Formula & Symmetry & Case & Method & Remark & Result \\
\hline
Rb3Li2HgF9 & P-3m1 & - & r2SCAN shifted to the HSE06 gap & - & n∞ 1.84; electronic dielectric constant 3.40; refractive index at 589 nm 2.22; zero-frequency electronic birefringence Δn(0) 0.157; birefringence at 589 nm 0.096; direct absorption onset at α = 1 μm⁻¹ 1.59 eV \\
BaSeO₃ & #11 & - & r2SCAN meta-GGA & - & vibrational contribution to the free energy at 50 K 56 meV/atom; vibrational contribution to the free energy at 100 K 53 meV/atom; vibrational contribution to the free energy at 200 K 37 meV/atom; vibrational contribution to the free energy at 298 K 13 meV/atom; vibrational contribution to the free energy at 600 K -98 meV/atom; vibrational contribution to the free energy at 1000 K -301 meV/atom \\
cubic antiperovskite Ca3GeO & Pm-3m & W substituting for Ca, 1 in 24 & r2SCAN meta-GGA & doubtful: the moment doesn't fit the electron count, so bands are partly filled on this k-mesh & net spin magnetization integrated over the cell 3 μB; highest spin magnetic moment among all atomic sites 1.715 μB \\
Ba₂CaCu₂ & #127 & - & r2SCAN meta-GGA & - & reflectivity for light of wavelength 450 nm 47 %; reflectivity for light of wavelength 550 nm 52 %; reflectivity for light of wavelength 633 nm 59 %; reflectivity for light of wavelength 650 nm 62 % \\
SrH4P2O6 & P-1 & holes & HSE06 with spin–orbit coupling & The holes are so heavy that they may hop rather than move in bands, which the calculation assumes & S at carrier concentration 1e+18 cm⁻³ and T = 300 K 767 μV K⁻¹; S at carrier concentration 1e+19 cm⁻³ and T = 300 K 569 μV K⁻¹; S at carrier concentration 1e+20 cm⁻³ and T = 300 K 371 μV K⁻¹; S at carrier concentration 1e+21 cm⁻³ and T = 300 K 176 μV K⁻¹ \\
LaMgPd₂Si₂ & #164 & - & r2SCAN meta-GGA & - & abs(CQ) for Mg 3.90 MHz; highest zero-field quadrupole resonance frequency of the Mg nuclei 1.17 MHz; electric field gradient (EFG) Vzz at palladium nuclei 3.24 ×10²¹ V/m²; Pd quadrupolar asymmetry parameter ηQ 0.00; abs(CQ) for Pd 51.7 MHz; highest zero-field quadrupole resonance frequency of the Pd nuclei 15.5 MHz \\
Rb₂NaVS₄ & #70 & - & r2SCAN+rVV10 & - & E_form -1.31 eV atom⁻¹ \\
InGa3O6 & P-1 & Mg on Ga's site, site 2i at 0.42 0.69 0.82 & r2SCAN with HSE06 band edges & - & 300 K emission peak width (FWHM) for capture of a CBM electron by the 0 charge state 0.63 eV \\
ThZn₄(100) & #139 & 6.3-Å-thick slab & optPBE-vdW & - & WF 4.13 eV \\
CrGe & P213 & +0.5% biaxial strain in the (001) plane & MACE-MPA-0 (machine-learned potential) & - & energy difference ΔE with respect to the unstrained lattice 0.575 meV/atom; ⟨σ∥⟩ (tension positive) 1.361 GPa \\
amorphous Sb21S79 & - & - & r2SCAN+rVV10 & a learned potential made the glass & density d 3.12 g/cc \\
NiBi₂O₆ & #136 & - & DFT-LDA & doubtful: it includes the strain energy of another functional's geometry & E_form -1.00 eV atom⁻¹ \\
Ag₅CrCl₈ & #65 & - & HSE06 hybrid DFT & - & highest Cr on-site moment magnitude within atom-centered spheres 2.79 μB \\
Pd₂CuGa & #225 & - & r2SCAN meta-GGA & elastically unstable & elastic stiffness C11 153 GPa; elastic stiffness C12 185 GPa; elastic stiffness C44 85.7 GPa \\
Ba₂Sn₂S₅ & #12 & - & HSE06 hybrid DFT & - & calculated bandgap energy 0.27 eV \\
GaAl₄Sb₅ & #119 & - & DFT (PBEsol) & - & transverse elastic wave velocity in the polycrystal 2.558 km s⁻¹; Debye temperature derived from elastic moduli 275.2 K \\
Cu₂InGaTe₄ & #82 & pressure: 8 GPa & SevenNet-0+D3(BJ) (machine-learned potential) & without LO-TO splitting & highest-frequency Γ mode without LO–TO splitting 237 cm-1 \\
Zn2MnTeO6 & C2/c & - & r2SCAN+U & - & one-dimensional rms displacement of Zn atoms at 0 K 0.042 angstrom; one-dimensional rms displacement of Mn atoms at 0 K 0.045 angstrom; one-dimensional rms displacement of Te atoms at 0 K 0.029 angstrom; one-dimensional rms displacement of O atoms at 0 K 0.055 angstrom \\
NbAl3 on Ge(110) & - & - & r2SCAN meta-GGA & - & interface energy 1.34 J m-2 \\
LaH₃ & #225 & - & HSE06 with spin–orbit coupling & - & electrical conductivity per relaxation time σ/τ of the undoped material at 300 K 0.035 ×10¹⁸ per Ω m s; electrical conductivity per relaxation time σ/τ of the undoped material at 600 K 0.73 ×10¹⁸ per Ω m s; electrical conductivity per relaxation time σ/τ of the undoped material at 900 K 2.6 ×10¹⁸ per Ω m s \\
Ca8Ni2Ag & P-1 & - & r2SCAN meta-GGA & - & elastic stiffness C44 13.9 GPa; elastic stiffness C55 15.4 GPa; elastic stiffness C66 9.7 GPa; elastic stiffness C14 -1.9 GPa; elastic stiffness C15 -0.3 GPa; elastic stiffness C16 3.3 GPa \\
LiEuGe2 & Pnma & - & r2SCAN meta-GGA & - & imaginary part of the interband dielectric function at 3 eV 13; imaginary part of the interband dielectric function at 5 eV 8.9 \\
Fe₃Al₁₃ & #161 & - & r2SCAN meta-GGA & - & bulk modulus 127 GPa \\
CaMgIn & #129 & - & r2SCAN meta-GGA & - & Ca-3d N(EF) per eV per Ca atom 0.37; In-5s N(EF) per eV per In atom 0.016; In-5p N(EF) per eV per In atom 0.97 \\
Sc₂TiVO₆ & #146 & 300 K & r2SCAN+U & - & median phonon MFP for thermal transport 62 nm; median phonon group velocity (heat-carrying modes) 4.3 km s⁻¹; median τ of heat-carrying phonons 12 ps \\
MoCuGeP₃ & #156 & - & HSE06 hybrid DFT & - & calculated bandgap energy 0.00 eV \\
Bi25O38 & P1 & - & r2SCAN meta-GGA & - & effective electron mass at 9° to the [1−10] direction 13 m₀; effective electron mass at 10° to the [110] direction 41 m₀ \\
ZnCdSn₂P₂As₂ & #5 & +3% uniaxial deformation along [001] & r2SCAN meta-GGA & - & calculated Eg (direct) 0.417 eV \\
LiPtBi(0001) & #194 & - & r2SCAN+rVV10 & - & surface formation energy 0.66 J m-2 \\
LiTiO(PO4) & Pnma & (100) surface, ending in O over O, Ti, O2P and O, from the bulk band edges & r2SCAN meta-GGA & - & E_vac − E_CBM 7.01 eV \\
Ca₂RuSnN & #123 & - & r2SCAN meta-GGA & - & minimum Ru–N interatomic distance 1.92 angstrom; minimum Ca–N interatomic distance 2.53 angstrom; minimum Ca–Sn interatomic distance 3.18 angstrom \\
Mg3PtAg2 & P4/mmm & - & r2SCAN meta-GGA & - & electric field gradient (EFG) Vzz at silver nuclei 0.39 ×10²¹ V/m²; Ag quadrupolar asymmetry parameter ηQ 0.00 \\